Computed values

1. TaNbRhIr in I-4m2: r2SCAN average volume per atom 15.7 Å^3/atom